First-principles data

Al3Ga2S8 (space group C2/m); DFT-HSE06; volume of the unit cell (26 atoms) 482.6 Å³
Au3Cu2Pd2Si3 (space group P2/m); PET-OMat-S (machine-learned potential); volume of the unit cell (Z = 1) 157.9 Å³
rock-salt CaSe (space group Fm-3m); DFT-PBEsol; volume of the unit cell 203.1 Å³; number of atoms in the cell 8
CoRhTi6 (space group I4/mmm); DFT-r2SCAN; volume of the unit cell (Z = 2) 248.3 Å³; volume per atom 15.52 Å³